DFT results

| compound | symmetry | case | method | result |
|---|---|---|---|---|
| BaAu2Si | P63/mmc | on the lattice of BaNi2Si | GGA-PBEsol | near-Fermi-level density of states (DOS, window half-width ≈ 0.2 eV) 0.423 states/eV per atom; polycrystalline shear modulus in the Voigt-Reuss-Hill approximation 42.79 GPa; isotropic Young's modulus in the Voigt–Reuss–Hill (VRH) scheme 118.7 GPa; C11 246.2 GPa; C12 153.4 GPa; C13 154.3 GPa |
| CHfSTa | #187 | - | HISS | near-Fermi-level density of states (DOS, window half-width ≈ 0.2 eV) 0.268 states/eV per atom |